First-principles data

ZnInMoO4 (Imma) (at 600 K) was studied in r²SCAN+U, where its frequency below which heat is carried (50%) equals 55 cm-1 and its frequency below which heat is carried (90%) equals 140 cm-1.

Within r²SCAN+rVV10, AlSiS3 (P-31m) (at 600 K) is found to have a frequency below which heat is carried (50%) of 82 cm-1 and a frequency below which heat is carried (90%) of 165 cm-1.

Within r²SCAN+U, inverse spinel copper cobaltite (Imma, no. 74) (temperature: 600 K) is found to have a frequency below which heat is carried (50%) of 86 cm-1 and a frequency below which heat is carried (90%) of 227 cm-1.

Within r2SCAN, Nd3FeGaS7 (P63, no. 173) (temperature: 300 K) is found to have a frequency below which heat is carried (50%) of 34 cm-1 and a frequency below which heat is carried (90%) of 116 cm-1.

cobalt metastannate (R-3, no. 148) (temperature: 600 K) was studied in r²SCAN+U, where its frequency below which heat is carried (50%) equals 65 cm-1 and its frequency below which heat is carried (90%) equals 193 cm-1.

Within r2SCAN, CaLu2O4 (Pnma, no. 62) (temperature: 300 K) is found to have a frequency below which heat is carried (50%) of 61 cm-1 and a frequency below which heat is carried (90%) of 187 cm-1.

MgBeSe2 (Cm) (at 600 K) was studied in r2SCAN, where its frequency below which heat is carried (50%) equals 59 cm-1 and its frequency below which heat is carried (90%) equals 136 cm-1.

CaSnN2 (R-3m, no. 166) (temperature: 300 K) was studied in r2SCAN, where its frequency below which heat is carried (50%) equals 109 cm-1 and its frequency below which heat is carried (90%) equals 246 cm-1.

Within r²SCAN+U, CoSbAsO6 (P-31c, no. 163) (temperature: 600 K) is found to have a frequency below which heat is carried (50%) of 83 cm-1 and a frequency below which heat is carried (90%) of 268 cm-1.

AgCuIn2Te4 (I-4, no. 82) (temperature: 300 K) was studied in r²SCAN+rVV10, where its frequency below which heat is carried (50%) equals 22 cm-1 and its frequency below which heat is carried (90%) equals 58 cm-1.

Within r2SCAN, GaSbO4 (Cmmm) (at 300 K) is found to have a frequency below which heat is carried (50%) of 111 cm-1 and a frequency below which heat is carried (90%) of 267 cm-1.

Within r2SCAN, magnesium tetraborate (Cmcm, no. 63) (temperature: 300 K) is found to have a frequency below which heat is carried (50%) of 132 cm-1 and a frequency below which heat is carried (90%) of 305 cm-1.

ordered Sr0.5Ca0.5AgAs (P-3m1, no. 164) (temperature: 300 K) was studied in r2SCAN, where its frequency below which heat is carried (50%) equals 46 cm-1 and its frequency below which heat is carried (90%) equals 99 cm-1.

Within r2SCAN, MnB4 (Pnnm) (at 600 K) is found to have a frequency below which heat is carried (50%) of 178 cm-1 and a frequency below which heat is carried (90%) of 408 cm-1.

Within r²SCAN+U, NiPt(BO3)2 (R-3, no. 148) (temperature: 600 K) is found to have a frequency below which heat is carried (50%) of 96 cm-1 and a frequency below which heat is carried (90%) of 184 cm-1.

MnInCrO4 (Imma, no. 74) (temperature: 600 K) was studied in r²SCAN+U, where its frequency below which heat is carried (50%) equals 61 cm-1 and its frequency below which heat is carried (90%) equals 180 cm-1.

Sr2HfSnO6 (P21/c, no. 14) (temperature: 600 K) was studied in r2SCAN, where its frequency below which heat is carried (50%) equals 68 cm-1 and its frequency below which heat is carried (90%) equals 312 cm-1.

Within r2SCAN, ZnSb2O4 (P42/mbc) (at 300 K) is found to have a frequency below which heat is carried (50%) of 43 cm-1 and a frequency below which heat is carried (90%) of 292 cm-1.

Sn3GeO8 (Immm) (at 300 K) was studied in r2SCAN, where its frequency below which heat is carried (50%) equals 94 cm-1 and its frequency below which heat is carried (90%) equals 225 cm-1.

EuMg2Bi2 (P-3m1) (at 300 K) was studied in r²SCAN+rVV10, where its frequency below which heat is carried (50%) equals 50 cm-1 and its frequency below which heat is carried (90%) equals 75 cm-1.

Within r²SCAN+rVV10, Ca2SnS4 (Cmmm) (at 300 K) is found to have a frequency below which heat is carried (50%) of 62 cm-1 and a frequency below which heat is carried (90%) of 174 cm-1.

ordered Hf0.5Zr0.5S2 (C2/m, no. 12) (temperature: 300 K) was studied in r²SCAN+rVV10, where its frequency below which heat is carried (50%) equals 38 cm-1 and its frequency below which heat is carried (90%) equals 123 cm-1.

ScInS3 (Cmc21, no. 36) (temperature: 600 K) was studied in r²SCAN+rVV10, where its frequency below which heat is carried (50%) equals 42 cm-1 and its frequency below which heat is carried (90%) equals 107 cm-1.

Within r²SCAN+rVV10, BiInTe (Pnma, no. 62) (temperature: 600 K) is found to have a frequency below which heat is carried (50%) of 23 cm-1 and a frequency below which heat is carried (90%) of 48 cm-1.